DFT results

compound & space group & theory & result \\
\hline
triclinic C6H16N6NiS2 & P-1 & r²SCAN+rVV10 & Ni-site Vzz -17.0 ×10²¹ V/m²; quadrupole asymmetry parameter for nickel 0.81; unsigned quadrupole coupling constant (QCC) of Ni 66.6 MHz; highest nuclear quadrupole resonance frequency of nickel 36.8 MHz; S-site Vzz 18.7 ×10²¹ V/m²; quadrupole asymmetry parameter for sulfur 0.39 \\
hexagonal ZrPt3Al2 & P63/mmc & r²SCAN & Zr-site Vzz -6.90 ×10²¹ V/m²; quadrupole asymmetry parameter for zirconium 0.00; unsigned quadrupole coupling constant (QCC) of Zr 29.4 MHz; highest nuclear quadrupole resonance frequency of zirconium 8.81 MHz; Al-site Vzz 1.57 ×10²¹ V/m²; quadrupole asymmetry parameter for aluminum 0.00 \\
Li4TaO5 & I4/m & r²SCAN & Li-site Vzz -0.09 ×10²¹ V/m²; quadrupole asymmetry parameter for lithium 0.46; unsigned quadrupole coupling constant (QCC) of Li 0.088 MHz; highest nuclear quadrupole resonance frequency of lithium 0.046 MHz; Ta-site Vzz 32.6 ×10²¹ V/m²; quadrupole asymmetry parameter for tantalum 0.00 \\
rhombohedral Sr2NiRh & R3m & r²SCAN+rVV10 & Ni-site Vzz -3.71 ×10²¹ V/m²; quadrupole asymmetry parameter for nickel 0.00; unsigned quadrupole coupling constant (QCC) of Ni 14.5 MHz; highest nuclear quadrupole resonance frequency of nickel 7.27 MHz; Rh-site Vzz -0.43 ×10²¹ V/m²; quadrupole asymmetry parameter for rhodium 0.00 \\
RbPuSiS4 & P-1 & r²SCAN+rVV10 & Rb-site Vzz 2.67 ×10²¹ V/m²; quadrupole asymmetry parameter for rubidium 0.13; unsigned quadrupole coupling constant (QCC) of Rb 8.61 MHz; highest nuclear quadrupole resonance frequency of rubidium 4.32 MHz; Si-site Vzz -1.19 ×10²¹ V/m²; quadrupole asymmetry parameter for silicon 0.37 \\
tetragonal Rb2KCd2Cl7 & I4/mmm & r²SCAN+rVV10 & Rb-site Vzz -1.84 ×10²¹ V/m²; quadrupole asymmetry parameter for rubidium 0.00; unsigned quadrupole coupling constant (QCC) of Rb 5.95 MHz; highest nuclear quadrupole resonance frequency of rubidium 2.98 MHz; K-site Vzz 0.25 ×10²¹ V/m²; quadrupole asymmetry parameter for potassium 0.00 \\
tetragonal Ir2InB2 & I4/mmm & r²SCAN & In-site Vzz -12.2 ×10²¹ V/m²; quadrupole asymmetry parameter for indium 0.00; unsigned quadrupole coupling constant (QCC) of In 228 MHz; highest nuclear quadrupole resonance frequency of indium 38.0 MHz; B-site Vzz -1.28 ×10²¹ V/m²; quadrupole asymmetry parameter for boron 0.00 \\
C8H9NO5S & P-1 & r²SCAN+rVV10 & N-site Vzz -6.95 ×10²¹ V/m²; quadrupole asymmetry parameter for nitrogen 0.17; unsigned quadrupole coupling constant (QCC) of N 3.44 MHz; highest nuclear quadrupole resonance frequency of nitrogen 2.72 MHz; S-site Vzz -23.1 ×10²¹ V/m²; quadrupole asymmetry parameter for sulfur 0.87 \\
cubic K2Sn2O3 & - & r²SCAN & O-site Vzz 9.18 ×10²¹ V/m²; quadrupole asymmetry parameter for oxygen 0.01; unsigned quadrupole coupling constant (QCC) of O 5.68 MHz; highest nuclear quadrupole resonance frequency of oxygen 1.71 MHz \\
trigonal TlSrScBr6 & P-31c & r²SCAN+rVV10 & Sc-site Vzz -0.22 ×10²¹ V/m²; quadrupole asymmetry parameter for scandium 0.00; unsigned quadrupole coupling constant (QCC) of Sc 1.19 MHz; highest nuclear quadrupole resonance frequency of scandium 0.254 MHz; Br-site Vzz 11.6 ×10²¹ V/m²; quadrupole asymmetry parameter for bromine 0.75 \\
tetragonal YTiCo2 & P4/mmm & r²SCAN & Y-site Vzz -10.1 ×10²¹ V/m²; quadrupole asymmetry parameter for yttrium 0.00; Ti-site Vzz 2.77 ×10²¹ V/m²; quadrupole asymmetry parameter for titanium 0.00; unsigned quadrupole coupling constant (QCC) of Ti 16.5 MHz; highest nuclear quadrupole resonance frequency of titanium 3.54 MHz \\
Cu2B2Se3S & C2 & r²SCAN & Cu-site Vzz 3.12 ×10²¹ V/m²; quadrupole asymmetry parameter for copper 0.20; unsigned quadrupole coupling constant (QCC) of Cu 16.6 MHz; highest nuclear quadrupole resonance frequency of copper 8.34 MHz; B-site Vzz -0.078 ×10²¹ V/m²; quadrupole asymmetry parameter for boron 0.97 \\
tetragonal Ir4SiP & P4/mmm & r²SCAN & Si-site Vzz -0.05 ×10²¹ V/m²; P-site Vzz 0.19 ×10²¹ V/m²; quadrupole asymmetry parameter for phosphorus 0.00 \\
RbSb4F13 & I4/m & r²SCAN+rVV10 & Rb-site Vzz -3.07 ×10²¹ V/m²; quadrupole asymmetry parameter for rubidium 0.00; unsigned quadrupole coupling constant (QCC) of Rb 9.90 MHz; highest nuclear quadrupole resonance frequency of rubidium 4.95 MHz; Sb-site Vzz -37.5 ×10²¹ V/m²; quadrupole asymmetry parameter for antimony 0.14 \\
Ba4P2I & R-3m & r²SCAN+rVV10 & P-site Vzz 1.03 ×10²¹ V/m²; quadrupole asymmetry parameter for phosphorus 0.00; I-site Vzz 2.28 ×10²¹ V/m²; quadrupole asymmetry parameter for iodine 0.00; unsigned quadrupole coupling constant (QCC) of I 37.9 MHz; highest nuclear quadrupole resonance frequency of iodine 11.4 MHz \\
tetragonal Hf4VIr3 & I4/mmm & r²SCAN & V-site Vzz -0.08 ×10²¹ V/m²; quadrupole asymmetry parameter for vanadium 0.00 \\